First-principles data

Compound & Symmetry & Functional & Result \\
\hline
K$_3$Tl(SO$_4$)$_2$ & P$\bar{3}$m1, #164 & DFT (r2SCAN) & E_above_hull 47 meV atom⁻¹; cohesive energy 4.21 eV per atom; ρ 3.56 g/cm³; ΔH$_f$ (incl. SOC) -1.819 eV per atom \\
C$_8$H$_{10}$N$_2$O$_4$ & P$\bar{1}$, #2 & r2SCAN+rVV10 & E_above_hull 181 meV atom⁻¹; cohesive energy 4.84 eV per atom; ρ 1.61 g/cm³ \\
CaAl4S7 & Pmn21 & DFT (r2SCAN) & E_above_hull 67 meV atom⁻¹; cohesive energy 4.50 eV per atom; ρ 2.22 g/cm³ \\
CuGa$_2$(SeO$_3$)$_4$ & P2$_1$/c, #14 & r2SCAN+rVV10 & E_above_hull 0.0 meV atom⁻¹; cohesive energy 4.08 eV per atom; ρ 4.61 g/cm³ \\
C$_{12}$H$_{10}$Eu$_2$O$_{16}$ & P$\bar{1}$, #2 & r2SCAN+rVV10 & E_above_hull 90 meV atom⁻¹; cohesive energy 5.35 eV per atom; ρ 2.95 g/cm³ \\
RbBiZnO3 & P21/m & DFT (r2SCAN) & E_above_hull 76 meV atom⁻¹; cohesive energy 3.62 eV per atom; ρ 6.07 g/cm³; ΔH$_f$ (incl. SOC) -1.378 eV per atom \\
KNa2CrO4 & I222 & r2SCAN+U & E_above_hull 2 meV atom⁻¹; ρ 2.83 g/cm³ \\
Ca$_3$Cr$_3$(AsO$_4$)$_4$ & P2$_1$/c, #14 & r2SCAN+U & E_above_hull 142 meV atom⁻¹; ρ 3.88 g/cm³ \\